First-principles data

compound & space group & functional & remark & result \\
\hline
Hf$_{2}$RuN$_{3}$ & Immm, No. 71 & PBEsol & - & unit cell volume 130.6 Å³; number of atoms in the cell 12; volume per atom 10.88 Å³ \\
ZnIn2S4 & P21/m & r²SCAN+rVV10 & - & unit cell volume 320.0 Å³; number of atoms in the cell 14 \\
In$_{2}$Au$_{4}$SbBi & Fmmm, No. 69 & PET-OMat-S (machine-learned potential) & - & unit cell volume 784.3 Å³; number of formula units Z 4 \\
Na$_{2}$Ho$_{3}$F$_{11}$ & P1, No. 1 & r2SCAN & - & unit cell volume (16 atoms) 216.0 Å³ \\
Sn$_{3}$SiGe$_{4}$ & P-43m, No. 215 & LDA & - & unit cell volume 203.2 Å³; number of formula units Z 1 \\
SnCSi$_{22}$ & P1, No. 1 & LDA & doubtful: it relaxed to a cell whose proportions differ from the given one's by over 8% & unit cell volume 460.9 Å³; number of formula units Z 1; volume per atom 19.20 Å³ \\
MgCdSe2 & P4mm & rev-vdW-DF2 & - & unit cell volume 115.9 Å³; number of formula units Z 1 \\
SnGeSi$_{2}$O$_{8}$ & Immm, No. 71 & MACE-MPA-0+D3(BJ) (machine-learned potential) & - & unit cell volume 225.8 Å³; number of formula units Z 2 \\
gallium antimonide (GaSb) & P4/nmm, No. 129 & r²SCAN+SOC & doubtful: it relaxed to a cell whose proportions differ from the given one's by over 8% & unit cell volume 107.1 Å³; number of formula units Z 2; volume per atom 26.78 Å³ \\
LiMnWCl6 & P312 & r²SCAN+U & - & unit cell volume 203.1 Å³; number of atoms in the cell 9 \\
CsHgCl3 & I4/mcm & r²SCAN+rVV10 & - & unit cell volume 602.2 Å³; number of formula units Z 4; volume per atom 30.11 Å³ \\
wolframite-type magnesium tungstate & - & PET-OMat-S (machine-learned potential) & - & unit cell volume 137.4 Å³; number of atoms in the cell 12 \\